* AlGaAg2O4 in P-3m1, no. 164, aluminum vacancy (V_Al): r2SCAN with HSE06 band edges PL band width W(300 K) for electron capture by the -2 state 0.39 eV
* GeSeS in P21/c, dysprosium-for-germanium substitution: r2SCAN+rVV10 with HSE06 band edges PL band width W(300 K) for electron capture by the 0 state 0.49 eV
* Ga2CaO4 in Pna2_1, no. 33, magnesium-on-gallium substitution (Mg_Ga), site 4a at 0.15 0.24 0.35: r2SCAN with HSE06 band edges PL band width W(300 K) for electron capture by the 0 state 0.78 eV
* Ta2Ca2O7 in C2/m, no. 12, nickel-on-tantalum substitution (Ni_Ta): r2SCAN with HSE06 band edges (remark: further charges may be stable) PL band width W(300 K) for electron capture by the -1 state 0.61 eV
* chalcopyrite GaAs0.5P0.5 in I-42d, no. 122, chromium-on-gallium substitution (Cr_Ga): r2SCAN with HSE06 band edges PL band width W(300 K) for electron capture by the 0 state 0.24 eV
* diamond cubic Si, silver on a lattice site (Ag_Si): r2SCAN with HSE06 band edges PL band width W(300 K) for electron capture by the +1 state 0.20 eV
* LiNb6Cl19 in Pmma, O on Cl's site, site 4j at 0.05 0.5 0.34: r2SCAN+rVV10 with HSE06 band edges emission linewidth at 300 K for hole capture by the -1 charge state 0.32 eV
* ordered ZnTe0.25Se0.75 in P-43m, no. 215, tellurium antisite on the zinc site (Te_Zn): r2SCAN+rVV10 with HSE06 band edges PL band width W(300 K) for electron capture by the +1 state 0.37 eV
* SeO2 in P4_2/mbc, no. 135, oxygen vacancy (V_O), site 8h at 0.06 0.83 0: r2SCAN+rVV10 with HSE06 band edges (remark: further charges may be stable; The perfect crystal gains by a distortion that a defect or a carrier set off in another calculation, so it is probably unstable at 0 K, and these numbers are for the undistorted form) PL band width W(300 K) for electron capture by the +1 state 0.59 eV
* TiK2O3 in Cmcm, no. 63, tantalum-on-titanium substitution (Ta_Ti): r2SCAN with HSE06 band edges (remark: further charges may be stable) emission linewidth at 300 K for hole capture by the 0 charge state 0.68 eV
* ordered In0.25Al0.75P in P-43m, no. 215, phosphorus antisite on the indium site (P_In): DD-RSH-CAM emission linewidth at 300 K for hole capture by the +1 charge state 0.32 eV
* ordered Mg0.2Cd0.8Te in I-4m2, no. 119, iron-on-magnesium substitution (Fe_Mg): r2SCAN+rVV10 with HSE06 band edges PL band width W(300 K) for electron capture by the +1 state 0.21 eV
* ThBa3Se5S2 in Imm2, no. 44, bromine-on-sulfur substitution (Br_S): r2SCAN+rVV10 with HSE06 band edges PL band width W(300 K) for electron capture by the 0 state 0.42 eV
* Be2GeSiP4 in I-4, no. 82, oxygen-on-phosphorus substitution (O_P): r2SCAN with HSE06 band edges PL band width W(300 K) for electron capture by the +1 state 0.34 eV
* ordered Hg0.25Zn0.75Se in Pmn2_1, no. 31, mercury vacancy (V_Hg): r2SCAN+rVV10 with HSE06 band edges (remark: further charges may be stable) PL band width W(300 K) for electron capture by the -1 state 0.33 eV
* ordered Hf0.75Zr0.25O2 in P1, no. 1, oxygen vacancy (V_O), site 1a at 0.34 0.64 0.6: r2SCAN with HSE06 band edges (remark: further charges may be stable) emission linewidth at 300 K for hole capture by the +1 charge state 0.62 eV
* CdSbS2Cl in Pnma, Fe on Sb's site: r2SCAN with HSE06 band edges (remark: further charges may be stable) emission linewidth at 300 K for hole capture by the -1 charge state 0.34 eV
* PdB2O4 in I-42d, no. 122, sulfur-on-oxygen substitution (S_O), site 16e at 0.07 0.66 0.25: r2SCAN with HSE06 band edges PL band width W(300 K) for electron capture by the +1 state 0.42 eV
* Na2BeB2O5 in C2/c, N on O's site, site 4e at 0 0.43 0.25: r2SCAN with HSE06 band edges PL band width W(300 K) for electron capture by the 0 state 1.00 eV
* ZrSrF6 in Cmme, no. 67, niobium-on-zirconium substitution (Nb_Zr): r2SCAN with HSE06 band edges emission linewidth at 300 K for hole capture by the 0 charge state 0.77 eV
* LaSb3O9 in Cmcm, no. 63, nitrogen-on-oxygen substitution (N_O), site 8f at 0 0.16 0.62: r2SCAN with HSE06 band edges emission linewidth at 300 K for hole capture by the -1 charge state 0.64 eV
* beta-SiC, iron-on-silicon substitution (Fe_Si): r2SCAN with HSE06 band edges PL band width W(300 K) for electron capture by the +1 state 0.34 eV
* Mg6SeS5 in C2/m, Li on Mg's site, site 4i at 0.26 0 0.75: r2SCAN with HSE06 band edges (remark: further charges may be stable) PL band width W(300 K) for electron capture by the 0 state 0.45 eV
* ordered Hf0.5Ti0.5O2 in P-1, no. 2, cerium-on-hafnium substitution (Ce_Hf): r2SCAN with HSE06 band edges (remark: further charges may be stable) emission linewidth at 300 K for hole capture by the -1 charge state 0.55 eV
* ordered Hf0.5Zr0.5O2 in P-1, no. 2, aluminum-on-zirconium substitution (Al_Zr): r2SCAN with HSE06 band edges PL band width W(300 K) for electron capture by the 0 state 0.69 eV
* SnZrS3 in Pnma, no. 62, niobium-on-zirconium substitution (Nb_Zr): r2SCAN+rVV10 with HSE06 band edges emission linewidth at 300 K for hole capture by the 0 charge state 0.29 eV
* ordered In0.75Al0.25As in P-43m, no. 215, arsenic antisite on the indium site (As_In): r2SCAN+rVV10 with HSE06 band edges PL band width W(300 K) for electron capture by the +2 state 0.23 eV
* Ga2Ca3P4 in C2/c, no. 15, gallium antisite on the calcium site (Ga_Ca), site 4e at 0 0.1 0.25: r2SCAN with HSE06 band edges (remark: further charges may be stable) PL band width W(300 K) for electron capture by the 0 state 0.32 eV
* InSbS3 in Pnma, V on In's site: HSE06 emission linewidth at 300 K for hole capture by the -1 charge state 0.33 eV
* Ba4In2Te2Se5 in P4/mbm, Ba vacancy, site 4g at 0.15 0.66 0: r2SCAN+rVV10 with HSE06 band edges (remark: further charges may be stable) PL band width W(300 K) for electron capture by the -1 state 0.29 eV
* ordered ZnSe0.75S0.25 in P-43m, no. 215, sulfur self-interstitial (S_i): HSE06 PL band width W(300 K) for electron capture by the +1 state 0.40 eV
* Te4O9 in R-3, N on O's site, site 18f at 0.03 0.77 0.55: r2SCAN+rVV10 with HSE06 band edges (remark: further charges may be stable) PL band width W(300 K) for electron capture by the 0 state 0.62 eV